Calculated properties

Task: estimate the DFT-r2SCAN result for ordered ZnTe0.5S0.5 (I-42d) (remark: no self-trapped carrier was found).
Answer: hole self-trapping energy 0.00 eV